{"formula": "Pb3SSeTe", "sg": "P3m1, no. 156", "xc": "PBEsol", "lowest optical phonon at the zone centre (negative if imaginary) [cm⁻¹]": 42.65, "lattice thermal conductivity across the c axis at 300 K [W/(m K)]": 1.032, "lattice thermal conductivity along the c axis at 300 K [W/(m K)]": 1.153}
{"formula": "InS3Sc", "sg": "P21/m, no. 11", "case": "under uniaxial strain of +0.75% in the [010] direction", "xc": "HSE06+D3", "lowest optical phonon at the zone centre (negative if imaginary) [cm⁻¹]": 29.43}